According to hybrid DFT (HSE06), Al3PAsSb (Cm) has a cell volume V of 578.0 Å³, a number of atoms in the cell of 24 and a volume per atom of 24.08 Å³. At the DFT (PBEsol) level, Y2ScGaN4 (Cmmm) shows a cell volume V of 202.7 Å³ and a number of formula units Z of 2.